Calculated properties

According to DFT-r2SCAN, Sr4Al6O12S (I-43m) has a Sr root mean square displacement (1D RMSD) at 298 K of 0.108 Å, an Al root mean square displacement (1D RMSD) at 298 K of 0.080 Å, an O root mean square displacement (1D RMSD) at 298 K of 0.117 Å and a S root mean square displacement (1D RMSD) at 298 K of 0.118 Å.
At the DFT-r2SCAN level, triclinic Ba8Bi4O17 (P1) shows an occupation n_2p per O atom of 5.2 and a band center ε_2p − E_VBM of occupied O states of -2.24 eV.
According to r2SCAN shifted to the HSE06 gap, BaSr2H6 (Immm) has an a-axis refractive index at 589 nm of 1.87, an index of refraction for b-polarized light (589 nm) of 1.88 and a refractive index along the c axis at 589 nm of 1.88.
At the PET-OMat-S (machine-learned potential) level, trigonal Hf3C2N (P-3m1) (remark: without LO-TO splitting) shows a top zone-centre optical mode of 634 cm^-1.